Simulation summary

Ba2Au2GeSi (space group P-6m2) by PBEsol with the coupling to phonons → electronic specific heat coefficient γ 20.49 mJ/(mol K²)